Simulation summary

Q: What does Boltzmann equation in r2SCAN give for La₃BeCrS₇ (P6₃) (remark: without scattering by spins)?
A: The ratio of the lattice thermal conductivity in r2SCAN at 300 K in the best direction to that in the worst is 1.86, the lattice thermal conductivity in r2SCAN at 300 K in the worst direction is 1.93 W/(m K) and the mean lattice thermal conductivity at 300 K by the Boltzmann equation in r2SCAN is 2.49 W/(m K).